Calculated properties

InOF in Pbcm; r²SCAN shifted to the HSE06 gap; long-wavelength refractive index: 1.81; high-frequency dielectric constant ε_∞: 3.27; refractive index n (λ = 589 nm): 1.85; Δn(λ → ∞): 0.062; birefringence at a wavelength of 589 nm: 0.074; Abbe value: 26
ordered In0.4Al0.6P in I-4m2, #119, P = 3 GPa; PET-MAD-S 1.6 (machine-learned potential); lowest zone-centre optic mode frequency (negative when imaginary): 58.68 cm-1